First-principles data

With r2SCAN+rVV10, we obtain for CsKGeSe3 in No. 12 an electron mass (at 20° from [101]) of 0.76 m_e, an electron mass (along b) of 0.80 m_e and an electron mass (at 2° from [10−1]) of 2.3 m_e. With r2SCAN+rVV10, we obtain for Rb3La2UTe6 in No. 12 an electron mass (along a) of 0.49 m_e, an electron mass (along b) of 0.49 m_e and an electron mass (normal to the ab plane) of 0.69 m_e. Calculations on CsCrF4 in P-62m with r2SCAN+U yield an electron mass (in the ab plane) of 50 m_e and an electron mass (along c) of 0.58 m_e. With DFT-r2SCAN, we obtain for NaSbTeO6 in No. 163 an electron mass (in the ab plane) of 0.40 m_e and an electron mass (along c) of 0.69 m_e. With r2SCAN+rVV10, we obtain for Na2HgSe2 in I4/mmm an electron mass (in the ab plane) of 0.53 m_e and an electron mass (along c) of 0.17 m_e. With r2SCAN+rVV10, we obtain for Cs2SnP2Se6 in No. 14 an electron mass (at 17° from c) of 0.97 m_e, an electron mass (along b) of 1.3 m_e and an electron mass (at 17° from the normal to the bc plane) of 4.0 m_e. Calculations on RbNdP4O12 in No. 15 with DFT-r2SCAN yield an electron mass (along b) of 0.50 m_e, an electron mass (at 17° from [10−1]) of 0.53 m_e and an electron mass (along [101]) of 0.57 m_e. With r2SCAN+rVV10, we obtain for SbAsTe3 in No. 62 an electron mass (along b) of 0.13 m_e, an electron mass (along a) of 0.39 m_e and an electron mass (along c) of 0.49 m_e. Calculations on CeYO2Se in No. 8 with DFT-r2SCAN yield an electron mass (along b) of 1.1 m_e, an electron mass (along c) of 2.3 m_e and an electron mass (along a) of 11 m_e. With r2SCAN+rVV10, we obtain for BSeF in No. 156 an electron mass (in the ab plane) of 0.26 m_e and an electron mass (along c) of 22 m_e. With r2SCAN+rVV10, we obtain for LiIn2PuBr6 in R-3 an electron mass (in the ab plane) of 16 m_e and an electron mass (along c) of 22 m_e. Calculations on InVSe2 in No. 8 with r2SCAN+rVV10 yield an electron mass (along b) of 0.81 m_e, an electron mass (at 16° from the normal to the bc plane) of 1.0 m_e and an electron mass (at 16° from c) of 3.9 m_e. Calculations on KUSbO6 in Ima2 with DFT-r2SCAN yield an electron mass (along c) of 13 m_e. With DFT-r2SCAN, we obtain for Sr16Cu8O23 in No. 2 an electron mass (at 24° from [111]) of 9.9 m_e and an electron mass (at 15° from [1−1−1]) of 23 m_e. Calculations on LiBaErS3 in No. 63 with DFT-r2SCAN yield an electron mass (along a) of 0.31 m_e, an electron mass (along b) of 0.59 m_e and an electron mass (along c) of 0.81 m_e. With r2SCAN+rVV10, we obtain for C24H26Cl2CoN4O16 in No. 2 an electron mass (along b) of 2.0 m_e and an electron mass (at 3° from the normal to the ab plane) of 16 m_e.